First-principles data

We ran AMSET without the carriers' screening of phonons (r2SCAN's bands fitted to HSE06's, with spin-orbit coupling) on tetragonal Al2SbP [I-42d] and found that its relative contribution of polar optical phonons to hole scattering in the pure crystal at 600 K is 86 %, its p-type power factor anisotropy at 600 K (AMSET, best-axis peak over worst-axis value at the same doping) is 1.2, its peak thermoelectric power factor (PF) for holes along the most favorable axis calculated with AMSET at 600 K is 35.7 μW/(cm K²), its σ (p = 10¹⁹ cm⁻³, 600 K, AMSET) is 50 S/cm and its AMSET carrier mobility at a p-type doping level of 10¹⁹ cm⁻³ and T = 600 K is 31 cm² V⁻¹ s⁻¹.

We ran AMSET without the carriers' screening of phonons (r2SCAN's bands fitted to HSE06's, with spin-orbit coupling) on tetragonal CuZn2GaTe4 [I-42m] and found that its relative contribution of polar optical phonons to hole scattering in the pure crystal at 600 K is 92 %, its p-type power factor anisotropy at 600 K (AMSET, best-axis peak over worst-axis value at the same doping) is 1.0, its peak thermoelectric power factor (PF) for holes along the most favorable axis calculated with AMSET at 600 K is 20.5 μW/(cm K²), its σ (p = 10¹⁹ cm⁻³, 600 K, AMSET) is 78 S/cm and its AMSET carrier mobility at a p-type doping level of 10¹⁹ cm⁻³ and T = 600 K is 48 cm² V⁻¹ s⁻¹.

We ran AMSET without the carriers' screening of phonons (r2SCAN's bands fitted to HSE06's, with spin-orbit coupling) on orthorhombic In2Te2S [Imm2] and found that its relative contribution of polar optical phonons to hole scattering in the pure crystal at 600 K is 93 %, its p-type power factor anisotropy at 600 K (AMSET, best-axis peak over worst-axis value at the same doping) is 1.6, its peak thermoelectric power factor (PF) for holes along the most favorable axis calculated with AMSET at 600 K is 10.2 μW/(cm K²), its σ (p = 10¹⁹ cm⁻³, 600 K, AMSET) is 20 S/cm and its AMSET carrier mobility at a p-type doping level of 10¹⁹ cm⁻³ and T = 600 K is 13 cm² V⁻¹ s⁻¹.

When stannite Cu2CdSiTe4 [I-42m] is calculated with AMSET without the carriers' screening of phonons (r2SCAN's bands fitted to HSE06's, with spin-orbit coupling), the relative contribution of polar optical phonons to hole scattering in the pure crystal at 600 K is 91 %, the p-type power factor anisotropy at 600 K (AMSET, best-axis peak over worst-axis value at the same doping) is 1.1, the peak thermoelectric power factor (PF) for holes along the most favorable axis calculated with AMSET at 600 K is 25.0 μW/(cm K²), the σ (p = 10¹⁹ cm⁻³, 600 K, AMSET) is 96 S/cm and the AMSET carrier mobility at a p-type doping level of 10¹⁹ cm⁻³ and T = 600 K is 60 cm² V⁻¹ s⁻¹.